Calculated properties

crystal  symmetry  theory  TCR at 300 K [% per K]  77 K resistivity [μΩ-cm]  8 nm wire resistivity at 300 K along the best of three axes [μΩ-cm]  current-weighted average electron MFP ⟨ℓ⟩ at 300 K [nm]  Drude momentum relaxation time at 300 K [fs]  electronic thermal conductivity κe at 300 K estimated using the Wiedemann-Franz law [W/(m K)]
YIrSi3  I4mm  r2SCAN  0.39  3.3  42  8.7  11  29